According to rVV10, a sheet of nickel dibromide in R-3m, #166 (2 layers thick) has an energy of cleavage of 0.3 J/m2.